## HfV2S3Se3 [P3m1]
r²SCAN+D3(BJ) results
unit-cell volume: 185.1 Å³
number of atoms in the cell: 9

## GaNiPdBa [R3m]
MACE-MPA-0 (machine-learned potential) results
unit-cell volume (hexagonal axes): 277.4 Å³
number of formula units Z: 3

## Ni3PO7 [R3m]
GGA-PBEsol results
remark: not the ground state; doubtful
unit-cell volume (hexagonal axes, 33 atoms): 345.0 Å³

## B20 GaPt
r²SCAN results
unit-cell volume (Z = 4): 119.0 Å³
volume per atom: 14.88 Å³